Calculated properties

| Crystal | Symmetry | Functional | E − E(Fmmm ordering) [meV per atom] |
|---|---|---|---|
| Ca2Cs2H2Cl3F | C2/m, No. 12 | GGA-PBEsol | -0.690 |